First-principles data

compound, symmetry, system, method, remark, result
La₂ZnRhO₆, P2₁/c, -, r2SCAN meta-GGA, -, magnetization 0.094 T
Zr₃MoC₄, R-3m, -, HSE03, -, average DOS within approximately ±0.2 eV of the Fermi level 0.190 states/eV per atom
Cs2In2O3, Pnc2, -, an optimally tuned hybrid (PBE-based), -, tuned SR EXX fraction 21.5 %; mean-square spread of the Wannier orbital chosen for optimal tuning 1.71 Å²
Ag₂As₂O₇, C2/m, -, r2SCAN meta-GGA, -, convex hull distance ΔE_hull 51 meV per atom; cohesive energy E_c 3.71 eV/atom; crystal density 5.16 g cm⁻³
Sr3Ga3Si2SbO14, P321, -, G0W0+BSE, -, lowest direct exciton binding energy 1.015 eV; energy of the first bright exciton 5.294 eV; strong-absorption edge at α = 10 × 10⁴ cm⁻¹ 5.272 eV; reflectance (589 nm) 7.587 %; n(589 nm) 1.760
VNi₂P₃, Pmc2₁, -, r2SCAN meta-GGA, -, "resistivity × MFP, worst axis 23.8 ×10⁻¹⁶ Ω m²"
CaPdSe₂O₆, C2/c, -, GGA-PBEsol, -, hole effective mass (harmonic mean over directions) 1.612 m_0
BaMn(PO₄)₂, P-3, -, r²SCAN+U, -, magnetization 0.23 T
LiCa3SbO6, R-3c, -, r2SCAN meta-GGA, -, EFG tensor eigenvalue V_zz for O 6.22 ×10²¹ V/m²; EFG asymmetry (O) 0.15; magnitude of the O quadrupole coupling constant 3.85 MHz; highest O NQR frequency 1.15 MHz
Li₃MnCr₂Se₆, C2/m, -, HSE06 hybrid DFT, -, theoretical band gap E_g 0.00 eV
Ac2CuMnO6, C2/m, -, r²SCAN+U, -, density of states at the Fermi level with spin-orbit coupling 0.11 per eV per atom
WMo₃Te₂S₆, P-6m2, at 300 K, r²SCAN+rVV10, "metallic, and in good metals electrons carry most of the heat; the lattice part leaves out scattering by electrons, so may be too high", lattice contribution to the thermal conductivity 51 W/m·K; lattice thermal conductivity κ_pure of isotopically pure material 63 W/m·K; lattice thermal conductivity of a polycrystal with 100 nm grains 20 W/m·K; thermal diffusivity of the lattice 28 mm²/s; isochoric volumetric heat capacity 1.83 MJ/(m³ K); heat-capacity-weighted anharmonic linewidth (% of frequency) 0.28